Simulation summary

ScMnCl₅ [C2/c] by HSE06 (remark: other calculations of this phase find no net moment) => total spin moment 5.00 μB per formula unit
NiZn₂Al [P4mm] by r2SCAN => total spin moment 0.00 μB per formula unit
Cr₆FeCo₅ [Immm] by r2SCAN (remark: another spin order may be lower) => total spin moment 17.28 μB per formula unit
Sc₂TiPt₃ [P-3m1] by PBEsol => total spin moment 0.00 μB per formula unit
Pb4Cu3TcO12 [R3] by r2SCAN => total spin moment 0.04 μB per formula unit
rhenium(IV) chloride [I4/mmm] by r²SCAN+rVV10 => total spin moment 0.00 μB per formula unit
U₂O₃Cl₄ [C2/m] by r²SCAN+rVV10 => total spin moment 0.00 μB per formula unit
LiAlSe2 [Pna21] by r2SCAN => total spin moment 0.00 μB per formula unit
Ba3LaTl2Pb6 [P-3m1] by vdW-DF-cx => total spin moment 0.00 μB per formula unit
HfV₂SSe₅ [P3m1] by HSE12 (remark: another spin order may be lower) => total spin moment 2.03 μB per formula unit
Mg₂₁Ta₁₀N₃₀ [Cm] by r2SCAN => total spin moment 0.00 μB per formula unit
Ti₆Ge₅ [Ibam] by r2SCAN => total spin moment 0.00 μB per formula unit
Rh₂PtNi [P3m1] by PBEsol (remark: doubtful; another spin order may be lower) => total spin moment 1.01 μB per formula unit
MgAgAu [P3m1] by r2SCAN => total spin moment 0.00 μB per formula unit
rubidium hexachlorostannate(IV) [Fm-3m] by r²SCAN+rVV10 => total spin moment 0.00 μB per formula unit
Ba3ScInN4 [P21/c] by r2SCAN => total spin moment 0.00 μB per formula unit
cation-ordered orthorhombic zinc titanium nitride by HSE06 => total spin moment 0.00 μB per formula unit
Ba₂MgF₆ [Fm-3m] by r2SCAN => total spin moment 0.00 μB per formula unit
rhombohedral BiFeO3 [R3c] by r²SCAN+U => total spin moment 0.00 μB per formula unit
Ce₆ScO₁₂ [R-3] by r2SCAN (remark: the magnetic order is undecided) => total spin moment 3.00 μB per formula unit
K₂ThCl₆ [P2₁/c] by r²SCAN+rVV10 => total spin moment 0.00 μB per formula unit
CrPt₅Sb [P4/mmm] by r2SCAN => total spin moment 3.38 μB per formula unit
scandium monoboride [Cmcm] by r²SCAN+rVV10 (remark: the magnetic order is undecided) => total spin moment 0.25 μB per formula unit
Tl3Pu2SnTe6 [C2/m] by r²SCAN+rVV10 => total spin moment 0.00 μB per formula unit